Calculated properties

formula, method, remark, vibrational entropy (300 K) [k_B per atom], zero-point energy [meV per atom]
Hf0.5Zr0.27Al0.13Nb0.1O1.98 glass, r2SCAN+rVV10, a learned potential made the glass, 2.27, 70.9
amorphous As5Se95, r2SCAN+rVV10, a learned potential made the glass, 5.39, 24.2
Hf0.56Al0.2Zr0.17Nb0.07O1.94 glass, r2SCAN+rVV10, a learned potential made the glass, 2.25, 72.1
amorphous Sn78Ga13Zn9 oxide, r2SCAN+rVV10, a learned potential made the glass, 2.37, 68.5
glassy Fe0.41Co0.28B0.19P0.12, r2SCAN meta-GGA, a learned potential made the glass, 2.89, 51.7
"silicon magnesium oxynitride glass (Mg/(Si+Mg) = 0.16, N/(N+O) = 0.49)", r2SCAN+rVV10, a learned potential made the glass, 1.46, 104
amorphous Hf56Al24Y20 oxynitride with 17% N, r2SCAN+rVV10, a learned potential made the glass, 2.32, 70.8
amorphous Ni70W30, r2SCAN meta-GGA, a learned potential made the glass; some cells are partly ordered, 3.85, 34.1
In0.8Si0.2O1.6 glass, r2SCAN+rVV10, a learned potential made the glass, 2.50, 69.8
silicon oxynitride glass (N/(N+O) = 0.38), r2SCAN+rVV10, a learned potential made the glass; the cells have voids, 1.43, 108
In0.11Sb0.34Te0.55 glass, r2SCAN+rVV10, a learned potential made the glass, 6.01, 17.1
amorphous Si91B9 at 2.336 g/cm³, r2SCAN+rVV10, a learned potential made the glass, 2.41, 61.5
Zr0.5Ti0.42La0.08O1.96 glass, r2SCAN+rVV10, a learned potential made the glass, 2.23, 70.1
amorphous C65B25N10 at 2.802 g/cm³, r2SCAN+rVV10, a learned potential made the glass, 0.629, 155
glassy W0.58Ta0.05B0.37, r2SCAN meta-GGA, a learned potential made the glass, 3.18, 54.6
amorphous Ge22Se39Te39, r2SCAN+rVV10, a learned potential made the glass, 5.35, 23.8
"C-Si-B glass (32 at.% Si and 10 at.% B, balance C, 2.629 g/cm3)", r2SCAN+rVV10, a learned potential made the glass, 1.122, 115
Ti0.67Si0.21Hf0.12O2 glass, r2SCAN+rVV10, a learned potential made the glass, 2.00, 80.6
a-Ta₂₆La₃.₆O₇₀.₄, r2SCAN+rVV10, a learned potential made the glass, 2.54, 69.8
Al0.77La0.18Si0.05O1.53 glass, r2SCAN+rVV10, a learned potential made the glass, 1.88, 85.0
Al0.68Hf0.27La0.05O1.64 glass, r2SCAN+rVV10, a learned potential made the glass, 1.92, 81.7
amorphous C65B28H7 at 1.862 g/cm³, r2SCAN+rVV10, a learned potential made the glass, 0.840, 155
Zr0.43Ti0.38Nb0.19O2.1 glass, r2SCAN+rVV10, a learned potential made the glass, 2.18, 71.7
amorphous Al50Si50 oxynitride with 35% N, r2SCAN+rVV10, a learned potential made the glass, 1.48, 100